Calculated properties

Q: What does r2SCANh give for Ba2AuI3 (P21/m)?
A: The cell volume V (12 atoms) is 477.7 Å³ and the volume per atom is 39.81 Å³.

Q: What does DFT (PBEsol) give for K5AuO2Se (P4/mmm, tetragonal)?
A: The cell volume V is 250.6 Å³, the number of formula units Z is 1 and the volume per atom is 27.84 Å³.

Task: estimate the SOGGA result for Sr6Sn2O (P-3m1, trigonal).
Answer: cell volume V (Z = 1) 277.3 Å³ and volume per atom 30.81 Å³

Task: estimate the revPBE+D3 result for BaSnS2 (P21/c, monoclinic).
Answer: cell volume V (16 atoms) 447.7 Å³ and volume per atom 27.98 Å³

Task: estimate the DFT (PBEsol) result for C15 ZrCo2 (Fd-3m).
Answer: cell volume V 314.9 Å³, number of atoms in the cell 24 and volume per atom 13.12 Å³

Task: estimate the r2SCAN+rVV10 result for C12H16MoO6S4 (P-1).
Answer: cell volume V 794.0 Å³ and number of formula units Z 2

Task: estimate the r2SCAN+D3(BJ) result for Sb3B5N8 (P3m1).
Answer: cell volume V (Z = 1) 187.2 Å³

Q: What does r2SCAN+D3(BJ)-ATM give for BaSr2Lu2O6 (I4/mmm, tetragonal)?
A: The cell volume V is 373.6 Å³ and the number of atoms in the cell is 22.

Q: What does r2SCAN meta-GGA give for TaVMn2 (P4/mmm, tetragonal)?
A: The cell volume V (Z = 1) is 51.68 Å³.

Q: What does r2SCAN+U give for MnTe6O13 (R-3, rhombohedral)?
A: The cell volume V (hexagonal axes) is 1777 Å³ and the number of formula units Z is 6.

Q: What does rev-vdW-DF2 give for rhombohedral graphite (C) (R-3m)?
A: The cell volume V (hexagonal axes, 6 atoms) is 52.21 Å³.

Task: estimate the DFT (PBEsol) result for PrMgPO (R-3m, rhombohedral).
Answer: cell volume V (hexagonal axes, Z = 6) 438.9 Å³

Task: estimate the SCAN+rVV10 result for CrIrTe (Cmcm, orthorhombic).
Answer: cell volume V (Z = 4) 236.3 Å³ and volume per atom 19.69 Å³

Task: estimate the r2SCAN meta-GGA result for Hf9W4Se (P63/mmc, hexagonal).
Answer: cell volume V (Z = 2) 569.0 Å³ and volume per atom 20.32 Å³

Q: What does rev-vdW-DF2 give for AuBNCl (P3m1, trigonal)?
A: The cell volume V (4 atoms) is 58.82 Å³.

Q: What does rev-vdW-DF2 give for calcium orthostannate (Ca2SnO4) (Imma, orthorhombic)?
A: The cell volume V (28 atoms) is 425.2 Å³ and the volume per atom is 15.19 Å³.

Task: estimate the BEEF-vdW result for 1T-VSe2 (P-3m1) (remark: doubtful: it relaxed to a cell whose proportions differ from the given one's by over 8%).
Answer: cell volume V 65.19 Å³, number of atoms in the cell 3 and volume per atom 21.73 Å³

Q: What does optB88-vdW give for 4H-silicon?
A: The cell volume V (8 atoms) is 162.9 Å³.

Task: estimate the r2SCAN+rVV10 result for NaZnSbSe3 (P21/m, monoclinic).
Answer: cell volume V 317.6 Å³ and number of atoms in the cell 12

Task: estimate the PET-OMAD-S (machine-learned potential) result for monoclinic gallium sesquisulfide.
Answer: cell volume V (Z = 4) 423.8 Å³

Q: What does r2SCAN meta-GGA give for ScVCu4Al2 (I41/amd, tetragonal)?
A: The cell volume V (32 atoms) is 440.6 Å³.

Task: estimate the r2SCAN+U result for CaFe3Si4O12 (C2, monoclinic).
Answer: cell volume V 447.6 Å³ and number of formula units Z 2

Task: estimate the HSE12s+SOC result for ScZr4In (Cmmm, orthorhombic).
Answer: cell volume V 279.9 Å³ and number of formula units Z 2

Task: estimate the MACE-MPA-0 (machine-learned potential) result for Ba2Pb2P2O (I4/mmm, tetragonal).
Answer: cell volume V (Z = 2) 398.1 Å³

Q: What does PBEsol+D3 give for cadmium thiogallate (CdGa2S4) (Fd-3m, cubic)?
A: The cell volume V (56 atoms) is 1092 Å³.

Q: What does DFT (PBEsol) give for CuAg2Zn3 (P4/mmm, tetragonal)?
A: The cell volume V (6 atoms) is 85.26 Å³ and the volume per atom is 14.21 Å³.

Task: estimate the rev-vdW-DF2 result for AuPO2 (Pm, monoclinic).
Answer: cell volume V 61.18 Å³ and number of atoms in the cell 4

Task: estimate the DFT (PBEsol) result for Cu5FeSe6 (P3m1, trigonal).
Answer: cell volume V 224.4 Å³ and number of atoms in the cell 12

Task: estimate the DFT (PBEsol) result for Ba2Hf2P3Cl3 (P-6m2, hexagonal).
Answer: cell volume V (Z = 1) 238.0 Å³

Q: What does rev-vdW-DF2 give for RhAgCu2 (Fm-3m, cubic)?
A: The cell volume V (Z = 4) is 217.7 Å³.

Q: What does r2SCAN+D3(BJ) give for ordered Mg0.125Cd0.5Hg0.375S (P3m1, trigonal)?
A: The cell volume V (16 atoms) is 398.5 Å³.

Task: estimate the r2SCAN meta-GGA result for GeNb2Mo2S8 (Cmce, orthorhombic).
Answer: cell volume V (Z = 4) 1013 Å³